Computed values

* CuZn2GaS4 (I-42m): r²SCAN, for one domain at 0 K unsigned longitudinal piezoelectric modulus d in the c direction 0.0 pC/N